According to PET-OMAD-S (machine-learned potential), anatase-type SnO2 (space group I41/amd) has a unit-cell volume (12 atoms) of 164.7 Å³ and a volume per atom of 13.72 Å³.
At the DFT (PBEsol) level, IrCuB (space group Fdd2) shows a unit-cell volume (48 atoms) of 551.5 Å³.
At the r²SCAN+U level, Sr7Cu8MgO16 (space group Cm) shows a unit-cell volume of 828.2 Å³ and a number of atoms in the cell of 64.
According to HISS, Ti₃W₅ (space group Cmmm) has a unit-cell volume (16 atoms) of 251.6 Å³.
At the DFT (PBE) level, UCoGa₅ (space group P4/mmm) shows a unit-cell volume of 120.5 Å³ and a number of formula units Z of 1.
At the PET-OMAD-S+D3(BJ) (machine-learned potential) level, α-CF4 (space group C2/c) shows a unit-cell volume (Z = 4) of 296.5 Å³.
According to HSE06 hybrid DFT, BaSb₂As₂O₁₁ (space group R3̄m) has a unit-cell volume (hexagonal axes) of 742.6 Å³ and a number of atoms in the cell of 48.
According to r2SCAN meta-GGA, LaIrGa₂ (space group Cmcm) has a unit-cell volume of 334.4 Å³ and a number of formula units Z of 4.
According to PET-OMat-S (machine-learned potential), NiCu₂Al₆ (space group P3̄m1) has a unit-cell volume of 142.0 Å³ and a number of formula units Z of 1.
According to DFT (PBE), anti-CdI2-type Ag₂F has a unit-cell volume (3 atoms) of 46.52 Å³ and a volume per atom of 15.51 Å³.
According to r2SCAN meta-GGA, Li₃PdTl₂ (space group P4/mmm) has a unit-cell volume (Z = 1) of 106.5 Å³.
At the HSE06 hybrid DFT level, zeta-Ta₄C₃ shows a unit-cell volume (hexagonal axes, 21 atoms) of 256.0 Å³.